Computed values

| crystal | space group | method | volume of the unit cell [Å³] | number of atoms in the cell |
|---|---|---|---|---|
| InCuF5 | C2/c, no. 15 | r2SCAN | 373.8 | 28 |